{"compound": "cubic SrTiO3", "space_group": "Pm-3m", "method": "r2SCAN", "unit cell volume [Å³]": 59.64, "number of atoms in the cell": 5}
{"compound": "AlGa3As4", "space_group": "Cm", "method": "PBE", "unit cell volume [Å³]": 379.0, "number of formula units Z": 2}
{"compound": "NaMgVO4", "space_group": "Cmcm", "method": "r2SCAN", "unit cell volume [Å³]": 332.1, "number of formula units Z": 4}
{"compound": "SnGe5 (tin germanide)", "space_group": "P6_3mc, No. 186", "method": "PBEsol", "unit cell volume (12 atoms) [Å³]": 296.5}
{"compound": "BiHfZr2N4", "space_group": "P2/m", "method": "HSE06", "unit cell volume (Z = 1) [Å³]": 105.3}
{"compound": "Al2Si", "space_group": "P21/m", "method": "r2SCAN", "unit cell volume (78 atoms) [Å³]": 1370}
{"compound": "TaOS", "space_group": "Cmmm, No. 65", "method": "r2SCAN", "unit cell volume [Å³]": 184.5, "number of atoms in the cell": 12}
{"compound": "intermetallic LiNi", "space_group": "R-3m, No. 166", "method": "r2SCAN", "unit cell volume (hexagonal axes, Z = 9) [Å³]": 225.4}
{"compound": "Zn2Ni2La4BC", "space_group": "I4/mmm, No. 139", "method": "AM05", "unit cell volume (20 atoms) [Å³]": 420.2}
{"compound": "Ta2Rb3AsS11", "space_group": "Cc, No. 9", "method": "vdW-DF3-opt2", "unit cell volume (Z = 4) [Å³]": 1732}
{"compound": "K2TaNbO6", "space_group": "R3m", "method": "MACE-MPA-0 (machine-learned potential)", "unit cell volume (hexagonal axes, 30 atoms) [Å³]": 402.2}
{"compound": "Sr2ZrTiO6", "space_group": "P4/mcc", "method": "rigid-ion Morse (force field)", "unit cell volume [Å³]": 263.0, "number of formula units Z": 2}
{"compound": "Cu(AsF6)F", "space_group": "Imma", "method": "r2SCAN", "unit cell volume (Z = 4) [Å³]": 503.6, "volume per atom [Å³]": 13.99}
{"compound": "Sr2HfZrO6 (strontium hafnium zirconium oxide)", "space_group": "P4/mmm, No. 123", "method": "MACE-MPA-0 (machine-learned potential)", "unit cell volume [Å³]": 144.9, "number of formula units Z": 1, "volume per atom [Å³]": 14.49}
{"compound": "MgZn2WN4 (magnesium zinc tungsten nitride)", "space_group": "I-42m, No. 121", "method": "PBEsol", "unit cell volume (16 atoms) [Å³]": 197.0}
{"compound": "nitrogen trichloride", "space_group": "P6_3, No. 173", "method": "optB86b-vdW", "unit cell volume (8 atoms) [Å³]": 184.6}
{"compound": "HgCd4SSe4", "space_group": "R3m", "method": "HSE06", "unit cell volume (hexagonal axes) [Å³]": 850.8, "number of formula units Z": 3}
{"compound": "In3P2N", "space_group": "Imm2", "method": "PET-MAD-S 1.6 (machine-learned potential)", "unit cell volume (Z = 2) [Å³]": 261.7, "volume per atom [Å³]": 21.81}
{"compound": "Tl2PdI5Cl", "space_group": "Pc", "method": "r2SCAN+rVV10", "unit cell volume [Å³]": 609.1, "number of formula units Z": 2}
{"compound": "MoZrCN", "space_group": "R3m, No. 160", "method": "PBE", "unit cell volume (hexagonal axes) [Å³]": 135.8, "number of formula units Z": 3}
{"compound": "Ru2Sn3Pb", "space_group": "Fmm2", "method": "PBEsol", "unit cell volume [Å³]": 473.7, "number of atoms in the cell": 24}
{"compound": "NaV2O4 (sodium vanadium oxide)", "space_group": "C2/c, No. 15", "method": "PBE", "unit cell volume [Å³]": 331.8, "number of atoms in the cell": 28, "volume per atom [Å³]": 11.85}
{"compound": "intermetallic Fe2Co3Ni", "space_group": "P4mm, No. 99", "method": "HSE06", "unit cell volume (Z = 1) [Å³]": 69.88, "volume per atom [Å³]": 11.65}
{"compound": "layered perovskite MoSr2O4", "space_group": "I4/mmm, No. 139", "method": "PBEsol", "unit cell volume (14 atoms) [Å³]": 193.3, "volume per atom [Å³]": 13.80}
{"compound": "KNaBa2V2O8", "space_group": "P-3m1", "method": "r2SCAN", "unit cell volume [Å³]": 225.5, "number of formula units Z": 1}
{"compound": "CuMnInSe2 (copper manganese indium selenide)", "space_group": "Cm, No. 8", "method": "r2SCAN", "unit cell volume (10 atoms) [Å³]": 227.2}
{"compound": "intermetallic TiCd", "space_group": "Pm-3m, No. 221", "method": "r2SCAN", "unit cell volume [Å³]": 37.02, "number of atoms in the cell": 2}
{"compound": "intermetallic TiTa2Cr", "space_group": "P4/mmm, No. 123", "method": "LDA", "unit cell volume (Z = 1) [Å³]": 60.85, "volume per atom [Å³]": 15.21}
{"compound": "intermetallic LaPdIn2", "space_group": "Cmcm, No. 63", "method": "r2SCAN", "unit cell volume (16 atoms) [Å³]": 381.6}
{"compound": "In2Ga3PSb4", "space_group": "R3m", "method": "PET-MAD-S 1.6 (machine-learned potential)", "unit cell volume (hexagonal axes) [Å³]": 887.0, "number of formula units Z": 3}
{"compound": "B2 nickel monoaluminide", "space_group": "Pm-3m, No. 221", "method": "PBE", "unit cell volume (2 atoms) [Å³]": 24.18, "volume per atom [Å³]": 12.09}
{"compound": "Hf2CoSi2 (hafnium cobalt silicide)", "space_group": "C2/m, No. 12", "method": "r2SCAN", "unit cell volume (20 atoms) [Å³]": 306.1, "volume per atom [Å³]": 15.31}